DFT results

Formula & Space group & System & Theory & Remark & Result \\
\hline
(100)-oriented Ga$_4$P$_3$Sb surface & #121 & film thickness 14.0 Å & LDA & - & surface ionization energy 4.9 eV \\
Ba5Bi2O9(O2) & C2 & (001) surface, ending in half a plane of O over Ba, O and 2 O, from the bulk band edges & r2SCAN & - & surface ionization energy 3.2 eV \\
monazite-type LaAsO4 & P21/c & (010) surface, ending in half a plane of O over O, from the bulk band edges & HSE06 & - & surface ionization energy 8.4 eV \\
(010)-oriented BiO$_4$Ta surface & #52 & - & r2SCAN & - & surface ionization energy 5.6 eV \\
Ba4Si2Te5Se3 & P1 & (001) surface, ending in Ba over Te, from the bulk band edges & HSE06 & - & surface ionization energy 4.2 eV \\
CaCl$_2$O$_2$Pb$_2$ & - & point defect Sn$_{\mathrm{Pb}}$ in a sheet, 1/10 substitution & HSE06 & doubtful & ionization potential 6.4 eV \\
(100)-oriented O$_3$Pb$_2$ surface & #14 & - & r2SCAN & - & surface ionization energy 5.7 eV \\
(001)-oriented GdPS surface & #62 & S-terminated, with S and Gd beneath, from the bulk band edges & r2SCAN & - & surface ionization energy 5.6 eV \\